First-principles data

r2SCAN+rVV10 predicts that cubic Li2CaHg [Fm-3m] has a theoretical density of 5.06 g/cm3, a ΔE vs. competing phases of 73 meV per atom, a cohesion energy of 1.80 eV atom⁻¹ and a total density of states (TDOS) at EF of 0.77 per eV per atom.
r2SCAN+rVV10 predicts that orthorhombic potassium tribromide [Pnnm] has a theoretical density of 3.19 g/cm3, a ΔE vs. competing phases of 35 meV per atom and a cohesion energy of 2.34 eV atom⁻¹.